Computed values

With r2SCAN, we obtain for CsNa2Y2(BO3)(PO4)2 (space group Cmcm) a n(P 3p) per atom summed over filled states of 1.0, a normalized first moment of the occupied P 3p projected density of states about the VBM of -4.60 eV, a n(O 2p) per atom summed over filled states of 5.0 and a normalized first moment of the occupied O 2p projected density of states about the VBM of -2.22 eV.
With r2SCAN with HSE06 band edges, we obtain for the N_O defect in natrotantite (Na2Ta4O11) (18e (0.75, 0, 0.25)) (remark: further charges may be stable) a (+3/+2) level relative to the valence band maximum of 1.20 eV, a (+3/+2) level's depth below the conduction band minimum of 3.82 eV, a (+2/+1) level relative to the valence band maximum of 2.15 eV, a (+2/+1) level's depth below the conduction band minimum of 2.87 eV, a (+1/−1) level relative to the valence band maximum of 2.16 eV and a (+1/−1) level's depth below the conduction band minimum of 2.86 eV.
With r2SCAN + spin-orbit coupling, we obtain for conduction-band electrons in scandium zirconate (space group P1, no. 1) a Seebeck coefficient (1e+18 cm⁻³ doping, 600 K) of -741 uV/K, a Seebeck coefficient (1e+19 cm⁻³ doping, 600 K) of -543 uV/K, a Seebeck coefficient (1e+20 cm⁻³ doping, 600 K) of -345 uV/K and a Seebeck coefficient (1e+21 cm⁻³ doping, 600 K) of -156 uV/K.
With r2SCAN, we obtain for MgAl2O4 (space group I-42d) an incompressibility of 144 GPa. Measurements on MgAl2O4 (spinel, Fd-3m) find a bulk modulus of 196.9 GPa (single crystal, 298 K, adiabatic).
Calculations on the Ba_i defect in Ba2Nb2O7 (space group Cmc21, no. 36) with r2SCAN with HSE06 band edges yield a (+2/+1) level relative to the valence band maximum of 3.84 eV.
Calculations on Ti2Fe2Co2InAl (space group P-4m2, no. 115) with r2SCAN yield a largest spin magnetic moment in an atom-centered sphere of 2.16 Bohr magnetons, a mean spin-splitting energy over the uppermost 1 eV of the occupied bands of 0.087 eV, an average spin splitting within 1 eV above the conduction band minimum of 0.066 eV, a highest degree of spin polarisation of an electric current of 33 % and an E(best non-AM order) − E(best AM order) of 9.6 meV per magnetic atom.
Calculations on Ba2CuGa (space group P21/m, no. 11) with r2SCAN yield a Drude plasma frequency of 1.86 eV, a Fermi velocity v_F (rms) of 2.76 ×10⁵ m/s, a figure of merit ρ_0λ of 42.9 ×10⁻¹⁶ Ω m², a plasma frequency along the direction where it is lowest of 1.34 eV, a maximum plasma energy ħω_p of 2.26 eV and a resistivity scaling figure of merit ρλ for the best axis of 30.4 ×10⁻¹⁶ Ω m².
Calculations on Ca4InSnP2 (space group Amm2, no. 38) with r2SCAN+rVV10 yield an electronic density of states N(E_F) with SO coupling of 0.27 per eV per atom.